- L21 Ir2MnGa, neutral Ir monovacancy (V_Ir), Ir-rich: r²SCAN formation energy before geometry optimization 1.06 eV, Δμ_tot 0.0 μB
- SrMg3SiN4 (space group I41/a), neutral Mg monovacancy (V_Mg), site 16f at 0.02 0.41 0.56, Mg-rich: r²SCAN formation energy before geometry optimization 6.10 eV, Δμ_tot 2 μB